First-principles data

Calculations on Rb4OICl in No. 63 with r2SCAN+rVV10 yield a volume of the unit cell of 1016 Å³ and a number of atoms in the cell of 28.
Calculations on Sr2AlGaGe2 in Pmm2 with PBEsol yield a volume of the unit cell of 146.9 Å³ and a number of atoms in the cell of 6.
With PET-MAD-S 1.6 (machine-learned potential), we obtain for Ag3In in P-6m2 a volume of the unit cell of 75.57 Å³, a number of atoms in the cell of 4 and a volume per atom of 18.89 Å³.
With r2SCAN, we obtain for BaPdS2 in Cmcm a volume of the unit cell of 413.6 Å³, a number of atoms in the cell of 16 and a volume per atom of 25.85 Å³.